First-principles data

At the r2SCAN level, the (100) surface plane of orthorhombic CaPd3P in Aea2 (outermost layer Pd, subsurface 2 Ca) shows a work function Φ of 3.4 eV.
According to r2SCAN, the (101) surface of LaRh2P2 in P4/nmm (ending in P over Rh) has a work function Φ of 4.3 eV.
At the HSE06 level, the (110) surface plane of cubic V2MoCr in Fm-3m (film thickness 6.3 Å) shows a work function Φ of 4.9 eV.
According to r2SCAN+SOC, the (010) surface plane of monoclinic Y4SnTe4 in C2/m (film thickness 6.4 Å) has a work function Φ of 3.9 eV.
According to PBEsol, the (01-12) surface plane of trigonal Y3N2S in P-3m1 has a work function Φ of 2.1 eV.
At the r2SCAN level, the (101) surface plane of tetragonal Mg5Ag4Cu in P4/mmm (film thickness 12.6 Å) shows a work function Φ of 3.7 eV.
At the r2SCAN level, the (001) surface plane of orthorhombic Ba2FeNi2N2 in Cmce (outermost layer Fe, subsurface Ba) shows a work function Φ of 2.9 eV.
According to r2SCAN+rVV10, the (110) surface plane of tetragonal AgInSiSe4 in I-4 (outermost layer a half-occupied layer of Se, subsurface Se and AgSi) has a work function Φ of 5.9 eV.
At the PBEsol level, the (10-10) surface of Sc2AsTe in P63/mmc shows a work function Φ of 3.9 eV.
According to r2SCAN+SOC, the (110) surface plane of orthorhombic LaGa4Al in Cmcm (film thickness 8.6 Å) has a work function Φ of 3.3 eV.
At the r2SCAN level, the (01-15) surface plane of rhombohedral NaSc3S4 in R-3m shows a work function Φ of 2.9 eV.
At the r2SCAN level, the (10-11) surface of Zr3Pt4 in R-3 (ending in Pt over Zr2Pt) shows a work function Φ of 4.3 eV.
At the r2SCAN+rVV10 level, the (110) surface plane of tetragonal Ag3AsSe4 in I-42m (outermost layer Se, subsurface 2 Ag) shows a work function Φ of 5.8 eV.
At the r2SCAN level, the (100) surface of Y3Ru4Ge13 in Pm-3n (ending in YGe3 (out of Y2Ge5) over 2 Ge) shows a work function Φ of 4.1 eV.
According to optB88-vdW, the (010) surface plane of monoclinic PdAg4Sn in C2/m (film thickness 6.4 Å) has a work function Φ of 4.5 eV.
At the r2SCAN+rVV10 level, the (017) surface plane of orthorhombic Cs2In2Sb2I in Immm shows a work function Φ of 3.5 eV.
At the r2SCAN level, the (001) surface plane of tetragonal CaRu2GeP in I4mm (outermost layer Ca, subsurface Ge) shows a work function Φ of 2.5 eV.
At the PBEsol level, the (110) surface plane of tetragonal NiAl4 in I4/mmm (film thickness 7.8 Å) shows a work function Φ of 4.6 eV.